Computed values

Calculations on Y$_3$Cu$_{11}$Si$_4$ [P6$_3$/mmc] with r2SCAN meta-GGA yield an average net Bader charge per Y atom of 1.61 e, an average net Bader charge per Cu atom of -0.28 e and an average net Bader charge per Si atom of -0.44 e.

Calculations on CuMnO3 [P-1] with r2SCAN meta-GGA yield a computed bandgap energy of 0.20 eV.